Simulation summary

Within PET-OMat-S (machine-learned potential), PdCuIn4 (P4/mmm) is found to have a volume of the unit cell (6 atoms) of 133.2 Å³.
Within r²SCAN, CsCl-type LaAg (Pm-3m) is found to have a unit cell volume of 55.51 Å³ and a number of atoms in the cell of 2.
Ag10P2S8I3Cl (Cm) was studied in GGA-PBE, where its cell volume equals 1160 Å³ and its number of formula units Z equals 2.
Within r2SCAN+rVV10, Ca4Th3Sn2As8 (R-3m) is found to have a conventional cell volume (hexagonal axes, Z = 3) of 1368 Å³.
Within r²SCAN, Hf3Ga3C5 (P6_3/mmc) is found to have a cell volume (Z = 2) of 269.7 Å³.
PtIn6 (P4/mmm) was studied in BEEF-vdW, where its cell volume V (7 atoms) equals 186.4 Å³ and its volume per atom equals 26.62 Å³.
Sc2Ti2O7 (Fd-3m) was studied in HSEsol, where its unit cell volume equals 913.4 Å³ and its number of atoms in the cell equals 88.
MgHfSb (I4/mmm) was studied in r²SCAN, where its cell volume V (12 atoms) equals 275.6 Å³.
ZrCu4Ga (F-43m) was studied in PET-OMat-S (machine-learned potential), where its cell volume (Z = 4) equals 339.4 Å³ and its volume per atom equals 14.14 Å³.
Within r2SCAN+SOC, AuSi (Immm) is found to have a conventional cell volume of 145.3 Å³ and a number of formula units Z of 4.
Al2Sn2O5 (P21/c) was studied in r2SCAN+rVV10, where its volume of the unit cell equals 933.8 Å³, its number of formula units Z equals 8 and its volume per atom equals 12.97 Å³.
Sr12Ag2MgIn (Cmmm) was studied in MACE-MPA-0 (machine-learned potential), where its cell volume V (32 atoms) equals 1409 Å³.
CuAu-ordered In0.5Ga0.5Sb was studied in LDA, where its unit cell volume (4 atoms) equals 121.3 Å³.
Sc2ZnSi (P4/mmm) was studied in PET-OMAD-S (machine-learned potential) (remark: doubtful: it relaxed to a cell whose proportions differ from the given one's by over 8%), where its cell volume V (Z = 1) equals 69.73 Å³.
Within MACE-MPA-0 (machine-learned potential), WRu2Ni (P4/mmm) is found to have a unit cell volume of 54.10 Å³ and a number of formula units Z of 1.
In2Ga3P2Sb3 (Cm) was studied in r2SCAN+D3(BJ)-ATM, where its unit-cell volume equals 539.5 Å³ and its number of formula units Z equals 2.
Within GGA-PBEsol, Cs2RuF2I3Br (Fmm2) is found to have a unit cell volume of 1308 Å³, a number of formula units Z of 4 and a volume per atom of 36.34 Å³.
Within r2SCAN+U, Sr3NiO5 (P4/mmm) is found to have a unit cell volume of 125.1 Å³, a number of atoms in the cell of 9 and a volume per atom of 13.90 Å³.
Within rev-vdW-DF2, Tl2LaBr5 (Pnma) is found to have a cell volume of 1039 Å³, a number of formula units Z of 4 and a volume per atom of 32.48 Å³.
Within r2SCAN+rVV10, Zn35PtTe36 (Pmm2) is found to have a unit cell volume (Z = 1) of 2021 Å³.
Within GGA-PBE, cubic SbNa3 is found to have a conventional cell volume (16 atoms) of 428.9 Å³ and a volume per atom of 26.81 Å³.
Hf3Ni2Ga (P4/mmm) was studied in GGA-PBEsol, where its unit cell volume (Z = 1) equals 97.43 Å³.
Within GGA-PBEsol, Al4As3Sb (Cm) is found to have a cell volume of 390.7 Å³, a number of atoms in the cell of 16 and a volume per atom of 24.42 Å³.
Within PBE+D3(BJ), TiMoSe4 (P-6m2) is found to have a volume of the conventional unit cell of 121.9 Å³ and a number of atoms in the cell of 6.
In4GaAsSb4 (R3m) was studied in r²SCAN, where its unit cell volume (hexagonal axes) equals 978.0 Å³ and its number of formula units Z equals 3.
Within GGA-PBE, HfOS (hafnium oxysulfide) (P4/nmm) is found to have a cell volume of 82.08 Å³ and a number of atoms in the cell of 6.
IrAgNi2Al4 (R-3m) was studied in HISS+SOC, where its unit cell volume (hexagonal axes) equals 316.1 Å³ and its number of atoms in the cell equals 24.
Au3Cu5 (Cmmm) was studied in r2SCAN-L, where its volume of the unit cell (16 atoms) equals 227.8 Å³.
Within r²SCAN, Ge3C4 (R3m) is found to have a unit-cell volume (hexagonal axes, 42 atoms) of 499.8 Å³.
MgAg (R-3m) was studied in r2SCAN+D4, where its unit-cell volume (hexagonal axes, 6 atoms) equals 109.6 Å³.
In3GaAl2P6 (Pmm2) was studied in GGA-PBEsol, where its unit cell volume (Z = 1) equals 272.5 Å³ and its volume per atom equals 22.71 Å³.
Within r²SCAN, Ba3Ta4O12 (Im-3m) is found to have a unit cell volume of 529.3 Å³, a number of atoms in the cell of 38 and a volume per atom of 13.93 Å³.